Computed values

tetragonal W2RuPt (space group P4/mmm) | r²SCAN-L | volume of the conventional unit cell 60.78 Å³ | number of atoms in the cell 4
LaSnSbO6 (space group P312) | HSE06 | volume of the unit cell 128.1 Å³ | number of formula units Z 1